Simulation summary

formula & symmetry & case & functional & remark & result \\
\hline
Li$_3$Zn$_2$SbO$_6$ & C2/m & - & r²SCAN & - & compression modulus 115 GPa \\
c-In$_2$O$_3$ & - & (Si$_\text{In}$–Mg$_\text{In}$) defect complex & HSE & - & E$_{bind}$ for E$_F$ = E$_v$ + E$_g$/2 (energy cost of separating the pair) 0.45 eV; E$_{bind}$ for n-type limit, E$_F$ = E$_c$ (energy cost of separating the pair) 0.45 eV; E$_{bind}$ for neutral defects (energy cost of separating the pair) 2.29 eV \\
BiSe2 & C2/m & - & AMSET (on r²SCAN's bands) & - & electron mobility in the photodiode 165.3 cm²/(V s); μ$_h$ (photodiode) 94.4 cm²/(V s) \\
IrSb2 & P21/c & Ge on Sb's site, site 4e at 0.16 0.64 0.32 & r²SCAN with HSE06 band edges & - & (0/-) charge transition level above the VBM 0.01 eV; (0/-) charge transition level below the CBM 0.76 eV \\
Mn$_3$(P$_2$O$_7$)$_2$ & P1 & - & r²SCAN+U & - & m$_e$* 11.00 m₀ \\
DyMgIn & P-62m & holes & HSE & - & thermopower at 300 K for a doping level of 1e+18 cm⁻³ -11 μV K⁻¹; thermopower at 300 K for a doping level of 1e+19 cm⁻³ -11 μV K⁻¹; thermopower at 300 K for a doping level of 1e+20 cm⁻³ -11 μV K⁻¹; thermopower at 300 K for a doping level of 1e+21 cm⁻³ 15 μV K⁻¹ \\
Ca$_2$AuZn$_3$Al$_4$ & P-4m2 & - & r²SCAN & - & width of the hyperbolic region 0.00 eV; avg. Im ε$_{inter}$ for λ from 800 to 2500 nm 25 \\
Mg$_2$ZrN$_2$ & P-3m1 & -3% uniaxial deformation along [0001] & GGA-PBEsol & - & lowest zone-centre optic mode frequency (negative when imaginary) 181.6 1/cm \\
InAl$_3$Te$_4$ & P6$_3$mc & - & r²SCAN and r²SCAN+rVV10 & - & largest electro-optic tensor element r$_{ij}$ 1.79 pm/V; (n³r)_max 28.0 pm/V; highest n³r normalized by the relative permittivity in the field direction 4.25 pm/V \\
MoS$_2$ & P6$_3$/mmc & F$_\text{i}$ migration, bulk 2H, -1 charge state & HSE & r2SCAN's barrier changed by -0.11 eV from the smaller supercell to the larger, so it may not be converged in the cell's size & barrier to migration along the (0 0 1) plane 1.09 eV \\
CoMn2TiO6 & R3 & at 300 K & r²SCAN+U & - & lattice contribution to the thermal conductivity along a within one grain of size 100 nm 5.8 W m⁻¹ K⁻¹; intragrain lattice thermal conductivity along b for a grain size of 100 nm 5.8 W m⁻¹ K⁻¹; lattice thermal conductivity κ$_L$ of an individual 100 nm crystallite along the c axis 4.4 W m⁻¹ K⁻¹ \\
Sc$_4$Co$_2$Ag & R-3m & - & r²SCAN & - & (ρλ)_max (worst transport axis) 22.0 ×10⁻¹⁶ Ω m² \\
CaCu2Al5 & Immm & (103) surface, ending in Cu over 2 Al & r²SCAN & - & WF 4.13 eV \\
Rb$_3$ZrS$_3$ & C2/m & - & r²SCAN+rVV10 & - & electric field gradient V$_{zz}$ at Zr -7.61 ×10²¹ V/m²; Zr-site field-gradient asymmetry parameter 0.54; size of the Zr NMR quadrupolar coupling C$_Q$ 32.4 MHz; highest NQR transition frequency for Zr 9.24 MHz \\
Sn & - & (110) film, about 8 Å thick, with Si for the outermost Sn & GGA-PBEsol & - & WF 4.07 eV \\
SrLaMgTaO$_6$ & Pc & H$_\text{i}$ defect & r²SCAN with HSE06 band edges & - & (+/-) charge transition level above the VBM 4.04 eV; (+/-) charge transition level below the CBM 1.76 eV \\
NiAs-type NiPo & - & - & r²SCAN & - & modulus of rigidity 33.1 GPa; Young's modulus E 89.0 GPa; negative ratio of transverse to axial strain 0.35; theoretical density 11 g/cm3; hydrostatic bulk modulus 95.4 GPa; universal anisotropic index 0.03 \\
HfTi$_3$Si$_4$ & Pmc2$_1$ & V$_\text{Si}^{×}$ defect (next to 2 Hf, 2 Si and 5 Ti), 32-atom supercell, elemental reference states & r²SCAN+SOC & doubtful: it includes the strain energy of another functional's geometry & E$_{form}$ 2.81 eV \\
Rb$_2$Hg$_2$PuTe$_4$ & C2/m & - & r²SCAN+rVV10 & - & saturation magnetisation μ_0M_s 0.20 T; spin polarization at the Fermi level 74 % \\
Pd$_2$CuAs & Fm-3m & - & SCAN & - & density of states N(E) averaged over approximately E$_F$ ± 0.2 eV 0.382 states/eV per atom; Fermi-surface average of v$_F$ 6.960 10⁵ m/s \\
Cu$_2$Ti$_3$Nb(PO$_4$)$_6$ & R3 & - & r²SCAN+U & - & Nb magnetic moment 0.04 μ_B \\
Sr$_2$Pd$_3$AuZn$_4$ & P-4m2 & - & r²SCAN & - & Re ε$_r$ at 633 nm wavelength -12; Im(ε) at 633 nm 12 \\
ScZr$_2$Ru$_3$ & P4/mmm & - & r²SCAN & - & lightness in the CIE L*a*b* color space 75; redness (a*) 5; b* coordinate in CIELAB colour space 2; metric chroma C*$_{ab}$ 5 \\
PaNpO4 & R-3m & - & r²SCAN & One compound that might be among its lowest competing phases, Pa4NpO10 (structure by analogy, space group C2/m, with 30 atoms in its primitive cell), went uncalculated, so the energy above the hull may be too low & ΔE$_{hull}$ 0.0 meV per atom \\